Simulation summary

Within HSE, FrKNaBi [P-3m1] is found to have a cell volume V (Z = 2) of 368.0 Å³ and a volume per atom of 46.00 Å³. Within MACE-MPA-0 (machine-learned potential), tetragonal Ga3As2Sb [I-4m2] is found to have a conventional cell volume (Z = 2) of 308.2 Å³. Within r2SCAN+rVV10, rhombohedral KAl2As2 [R-3m] is found to have a volume of the conventional unit cell (hexagonal axes) of 381.9 Å³ and a number of atoms in the cell of 15. rhombohedral zinc metastannate [R32] was studied in r2SCAN+rVV10, where its unit cell volume (hexagonal axes) equals 338.2 Å³ and its number of atoms in the cell equals 30. Within r2SCAN+rVV10, monoclinic YAgGa [C2/m] is found to have a cell volume V (Z = 4) of 248.7 Å³. triclinic C13H11CoNO6 [P-1] was studied in r2SCAN+rVV10, where its cell volume (Z = 2) equals 594.6 Å³. Within HSE, InAl4AsSb2P2 [Imm2] is found to have a unit cell volume (20 atoms) of 505.3 Å³ and a volume per atom of 25.27 Å³. rhombohedral YCo3B4O12 [R32] was studied in PBE+U, where its unit-cell volume (hexagonal axes) equals 553.8 Å³ and its number of atoms in the cell equals 60. Within GGA-PBEsol, orthorhombic TiTa2CoAl8 [Pmm2] is found to have a cell volume (Z = 1) of 180.0 Å³. Within LAK, trigonal InGaAlAs3 [P3m1] is found to have a unit cell volume of 154.6 Å³ and a number of formula units Z of 1. Within r2SCAN+rVV10, monoclinic Cu3HgTe2 [C2/m] is found to have a unit cell volume (Z = 4) of 538.3 Å³. Within HISS, Al3Ga [Pm-3m] is found to have a unit cell volume of 65.25 Å³ and a number of atoms in the cell of 4. Within MACE-MPA-0 (machine-learned potential), FeRuNi2 [Fm-3m] (remark: not the ground state) is found to have a volume of the conventional unit cell of 197.8 Å³ and a number of formula units Z of 4. tetragonal Mn3Rh12Ir [P4/mmm] was studied in r²SCAN, where its conventional cell volume equals 220.0 Å³, its number of atoms in the cell equals 16 and its volume per atom equals 13.75 Å³. Within r²SCAN, rhombohedral Mg2Al3VS8 [R-3m] is found to have a unit cell volume (hexagonal axes, Z = 3) of 797.6 Å³. Within HSE, orthorhombic In2SeBr3Cl [Fmm2] is found to have a volume of the conventional unit cell of 992.5 Å³ and a number of formula units Z of 4. Within DFT-LDA, rhombohedral KLuTe2 [R-3m] is found to have a volume of the unit cell (hexagonal axes, 12 atoms) of 378.6 Å³. Within PET-OMAD-S (machine-learned potential), trigonal Mg3Zn2CdS3Se3 [P31m] is found to have a unit cell volume of 280.7 Å³ and a number of atoms in the cell of 12. orthorhombic Sc2Cu2Al [Immm] was studied in GGA-PBEsol, where its unit cell volume equals 167.5 Å³ and its number of atoms in the cell equals 10. orthorhombic RuInAs2 [Pmn2_1] was studied in r2SCAN+rVV10, where its volume of the unit cell (80 atoms) equals 1519 Å³ and its volume per atom equals 18.99 Å³. Within SCAN+rVV10, tetragonal Au2AgGa [P4/mmm] is found to have a volume of the conventional unit cell of 66.96 Å³ and a number of atoms in the cell of 4. cubic MnCoRhAs [F-43m] was studied in r²SCAN, where its unit cell volume (16 atoms) equals 212.0 Å³. Within GGA-PBE, tetragonal ordered Ga0.5Al0.5Sb [P-4m2] is found to have a cell volume V of 119.9 Å³ and a number of atoms in the cell of 4. Within r²SCAN, tetragonal Y2MoN4 [I4/mmm] is found to have a cell volume V of 181.7 Å³ and a number of atoms in the cell of 14. monoclinic MgPbSn2Te4 [P2/m] was studied in GGA-PBEsol, where its unit cell volume equals 244.4 Å³, its number of atoms in the cell equals 8 and its volume per atom equals 30.55 Å³. trigonal hafnium molybdate [P-3m1] was studied in HSE, where its unit cell volume (Z = 1) equals 193.8 Å³. Within r2SCAN+D4, TiNbO4 [P-1] is found to have a volume of the conventional unit cell (Z = 2) of 131.0 Å³ and a volume per atom of 10.92 Å³. orthorhombic Co4HfZrSi4 [Cmmm] was studied in GGA-PBE, where its unit-cell volume equals 270.4 Å³ and its number of atoms in the cell equals 20. monoclinic InAsTe3 [Cm] was studied in r²SCAN, where its unit cell volume (Z = 2) equals 367.9 Å³. trigonal Mg6RhPt2 [P-3m1] was studied in r²SCAN, where its unit cell volume equals 150.8 Å³ and its number of atoms in the cell equals 9. Within HISS, tetragonal ordered Sn0.25Si0.25Ge0.5 [P-4m2] is found to have a unit cell volume of 97.31 Å³, a number of atoms in the cell of 4 and a volume per atom of 24.33 Å³. Within r²SCAN, Co2Pt [I41/amd] is found to have a volume of the unit cell (Z = 8) of 301.2 Å³.